DFT results

Compound; Symmetry; Functional; Wavenumber of the lowest-lying optical phonon at the Brillouin zone centre (negative if imaginary) [cm-1]; Orientation-averaged linear thermal expansion coefficient αL(300 K) [ppm/K]; Grüneisen parameter at 300 K; Cp at 300 K [J/(mol K)]; S at 298.15 K [J/(mol K)]
TiSiC2; P3m1, #156; GGA-PBEsol; 200.3; 2.157; 0.479; 64.28; 52.12